DFT results

Be4OF6 (space group P63mc)
functional: r²SCAN+rVV10
unit-cell volume: 220.0 Å³
number of formula units Z: 2

La5Sb4S (space group R-3m)
functional: DFT-r2SCAN
unit-cell volume (hexagonal axes): 996.9 Å³
number of atoms in the cell: 30
volume per atom: 33.23 Å³

La2Bi (space group I4/mmm)
functional: r²SCAN+rVV10
unit-cell volume (Z = 4): 406.3 Å³

SnGeSiC7 (space group Cm)
functional: DFT-PBEsol
unit-cell volume (20 atoms): 190.5 Å³